Calculated properties

r²SCAN+rVV10 gives Tl4CeY3Se8 (R-3m) an energy above the ground-state hull of 4 meV per atom, an E_coh per atom of 4.62 eV atom⁻¹, a crystal density of 6.60 g/cm^3 and a heat of formation with spin-orbit effects included of -1.558 eV atom⁻¹. r²SCAN+rVV10 gives Rb2K5O2I3 (I4/mmm) an energy above the ground-state hull of 0.0 meV per atom, an E_coh per atom of 2.85 eV atom⁻¹, a crystal density of 3.27 g/cm^3 and a heat of formation with spin-orbit effects included of -1.485 eV atom⁻¹. DFT-r2SCAN predicts that Na2LiF3 (Immm) has an energy above the ground-state hull of 44 meV per atom, an E_coh per atom of 4.04 eV atom⁻¹ and a crystal density of 2.81 g/cm^3. In the lab, CoCO3 (sphaerocobaltite, R-3c) shows a density of 4.208 g/cm³ (X-ray density). r²SCAN+U gives CoCO3 (cobalt(II) carbonate) (Pnma) an energy above the ground-state hull of 34 meV per atom and a crystal density of 4.08 g/cm^3. DFT-r2SCAN predicts that K3Sb2(NO3)2F7 (C2/m) has an energy above the ground-state hull of 112 meV per atom, an E_coh per atom of 3.88 eV atom⁻¹, a crystal density of 3.42 g/cm^3 and a heat of formation with spin-orbit effects included of -1.856 eV atom⁻¹. r²SCAN+rVV10 predicts that C6H20BGaO (P-1) has an energy above the ground-state hull of 168 meV per atom, an E_coh per atom of 3.83 eV atom⁻¹ and a crystal density of 1.29 g/cm^3. r²SCAN+rVV10 gives RbAg3Te2 (C2/m) an energy above the ground-state hull of 0.0 meV per atom, an E_coh per atom of 3.01 eV atom⁻¹, a crystal density of 6.55 g/cm^3 and a heat of formation with spin-orbit effects included of -0.446 eV atom⁻¹. r²SCAN+rVV10 predicts that Y6IrBr10 (P-1) has an energy above the ground-state hull of 0.0 meV per atom, an E_coh per atom of 4.72 eV atom⁻¹, a crystal density of 4.82 g/cm^3 and a heat of formation with spin-orbit effects included of -1.864 eV atom⁻¹. DFT-r2SCAN gives Cs2KNp3O12 (R-3m) an energy above the ground-state hull of 27 meV per atom, an E_coh per atom of 5.36 eV atom⁻¹, a crystal density of 5.91 g/cm^3 and a heat of formation with spin-orbit effects included of -2.669 eV atom⁻¹. DFT-r2SCAN predicts that hexagonal perovskite rubidium magnesium hydride (P63/mmc) has an energy above the ground-state hull of 0.0 meV per atom, an E_coh per atom of 2.23 eV atom⁻¹ and a crystal density of 2.63 g/cm^3. r²SCAN+rVV10 predicts that K3Al2As3 (P21/m) has an energy above the ground-state hull of 0.0 meV per atom, an E_coh per atom of 3.15 eV atom⁻¹ and a crystal density of 3.02 g/cm^3. r²SCAN+rVV10 predicts that C19H15F3N2 (P-1) has an energy above the ground-state hull of 289 meV per atom, an E_coh per atom of 5.12 eV atom⁻¹ and a crystal density of 1.44 g/cm^3.